DFT results

DFT (r2SCAN) run on Zn3V2O8 (Cmce) finished: unit-cell volume (52 atoms) = 575.6 Å³
r²SCAN+SOC run on Ti2VWN2 (P4mm) finished: volume of the unit cell = 72.58 Å³, number of atoms in the cell = 6
r²SCAN+rVV10 run on diindium triselenide (Cc) finished: unit cell volume = 522.4 Å³, number of atoms in the cell = 20
PET-OMat-S (machine-learned potential) run on HfVN2 (Imm2) finished: volume of the conventional unit cell = 82.72 Å³, number of formula units Z = 2
PET-OMat-S (machine-learned potential) run on Co2AgGa2 (P-3m1) finished: volume of the conventional unit cell (5 atoms) = 74.56 Å³
PET-OMat-S (machine-learned potential) run on sodium hydrogen sulfide (P2_1/m) finished: conventional cell volume (6 atoms) = 105.2 Å³
rVV10 run on carbon disulphide (P4_2/mnm) finished: unit cell volume = 154.9 Å³, number of atoms in the cell = 6
DFT (r2SCAN) run on thallium hexachlorostannate (Fm-3m) finished: volume of the unit cell = 1006 Å³, number of formula units Z = 4